* intermetallic Ti2FeAl2 [I41/amd, tetragonal]: DFT (r2SCAN) solar absorptance of an opaque sample 41 %, luminous transmittance of a 10 nm thick film 19 %, width of the hyperbolic region 0.00 eV, average interband ε₂ between 800 and 2500 nm 39
* columbite-type NiV2O6 [Pbcn]: r2SCAN+U formation enthalpy -2.10 eV atom⁻¹
* non-crystalline S-Sb-Ge (38 at.% Sb and 23 at.% Ge, balance S): r2SCAN+rVV10 (remark: a learned potential made the glass; this method failed its lab check; its conductivities tend to be low) 600 K thermal conductivity by the Allen-Feldman (AF) method 0.175 W/(m K)
* scheelite-type barium tungstate, -1.5% isotropic strain within the (001) plane: DFT (r2SCAN) atomic volume 16.6 Å3/atom
* intermetallic MgTi2 [I4/mmm, tetragonal]: DFT (r2SCAN) ε2^inter(3 eV) 12, ε2^inter(5 eV) 6.3
* CaPd5 [P6/mmm]: DFT (r2SCAN) Bader volume averaged over Ca sites 13.8 Å3, Bader volume averaged over Pd sites 18.7 Å3
* SrCaTiO4 [P4/nmm], (001) surface: r2SCAN+rVV10 E_vac − E_VBM 4.16 eV
* intermetallic LiLaScCd [F-43m, cubic]: DFT (PBEsol) bulk modulus K 46 GPa